* ZnAlON (P3m1): DFT-r2SCAN total magnetic moment per formula unit 0.00 μB
* orthorhombic SrGe₂O₅ (Cmce, no. 64): DFT-r2SCAN total magnetic moment per formula unit 0.00 μB
* monoclinic Mo₂VTe₆ (C2/m, no. 12): DFT (LDA) (remark: other calculations of this phase find no net moment) total magnetic moment per formula unit 1.41 μB
* tetragonal FrAmTe₄ (P4/nbm, no. 125): r²SCAN+rVV10 total magnetic moment per formula unit 0.00 μB
* rhombohedral LaUIr₂ (R3̄m, no. 166): DFT-PBE total magnetic moment per formula unit 1.17 μB
* triclinic (N₂H₄)(Se₂Br₂)₂ (P1̄, no. 2): DFT-r2SCAN total magnetic moment per formula unit 0.00 μB
* cubic antiperovskite Ni₃ZnN: DFT-r2SCAN total magnetic moment per formula unit 0.00 μB
* tetragonal NiMn₅N₅ (P4/mmm, no. 123): DFT-PBEsol total magnetic moment per formula unit 0.00 μB
* tetragonal CrGaGe (P4/nmm, no. 129): DFT-r2SCAN total magnetic moment per formula unit 2.6 μB
* rhombohedral Ba₉Sn₅Br₁₆ (R3̄m, no. 166): DFT-r2SCAN total magnetic moment per formula unit 0.00 μB
* Ba2YCu4O8 (Cmmm): revPBE+D3 total magnetic moment per formula unit 0.00 μB
* monoclinic LaPuNBr₃ (C2/m, no. 12): r²SCAN+rVV10 total magnetic moment per formula unit 0.00 μB
* rhombohedral ZnTiN₂ (R3̄m, no. 166): DFT-r2SCAN total magnetic moment per formula unit 0.00 μB
* monoclinic MnZnO₂ (Cm, no. 8): DFT-PBE total magnetic moment per formula unit 0.00 μB
* monoclinic CaNd₂Pd₂ (C2/m, no. 12): DFT-r2SCAN (remark: 4f moments left out) total magnetic moment per formula unit 0.57 μB
* monoclinic NaCaPbInSe₄ (C2/c, no. 15): DFT-r2SCAN total magnetic moment per formula unit 0.00 μB
* monoclinic Mg₃Si(BO₃)₂(CO₃)₂ (C2, no. 5): r²SCAN+rVV10 total magnetic moment per formula unit 0.00 μB
* cubic LiLuTl₂ (Fm3̄m, no. 225): DFT-r2SCAN total magnetic moment per formula unit 0.00 μB
* MoCo2 (Fd-3m): DFT-r2SCAN (remark: another spin order may be lower) total magnetic moment per formula unit 4.09 μB
* tetragonal AgNi₇ (P4/mmm, no. 123): rVV10+SOC (remark: another spin order may be lower) total magnetic moment per formula unit 4.01 μB
* cubic Ba₂NiCdC₆ (Fm3̄m, no. 225): DFT (LDA) total magnetic moment per formula unit 0.00 μB
* trigonal InSiS (P3̄m1, no. 164): r²SCAN+rVV10 total magnetic moment per formula unit 0.00 μB
* cubic Hg₃SnF₆ (Pa3̄, no. 205): DFT-r2SCAN total magnetic moment per formula unit 0.00 μB
* tetragonal YCuAs₂ (P4/nmm, no. 129): DFT-r2SCAN total magnetic moment per formula unit 0.00 μB